{"compound": "Hf₂NbRh₅", "space_group": "Pbam", "method": "r²SCAN", "Fermi-level DOS projected onto Hf 5d orbitals (per eV per Hf atom)": 0.21, "Fermi-level DOS projected onto Nb 4d orbitals (per eV per Nb atom)": 0.68, "Fermi-level DOS projected onto Rh 4d orbitals (per eV per Rh atom)": 0.31}
{"compound": "Ba5PtAg", "space_group": "P21/m", "method": "r²SCAN", "Fermi-level DOS projected onto Ba 5d orbitals (per eV per Ba atom)": 0.98, "Fermi-level DOS projected onto Pt 5d orbitals (per eV per Pt atom)": 0.049, "Fermi-level DOS projected onto Ag 4d orbitals (per eV per Ag atom)": 0.032}
{"compound": "Hf₂Cu₂Ga₃", "space_group": "C2/m", "method": "r²SCAN", "Fermi-level DOS projected onto Hf 5d orbitals (per eV per Hf atom)": 0.74, "Fermi-level DOS projected onto Cu 3d orbitals (per eV per Cu atom)": 0.099, "Fermi-level DOS projected onto Ga 4s orbitals (per eV per Ga atom)": 0.019, "Fermi-level DOS projected onto Ga 4p orbitals (per eV per Ga atom)": 0.18}
{"compound": "La₂Mg₇", "space_group": "R3̄m", "method": "r²SCAN", "Fermi-level DOS projected onto La 5d orbitals (per eV per La atom)": 1.69, "Fermi-level DOS projected onto La 4f orbitals (per eV per La atom)": 0.13}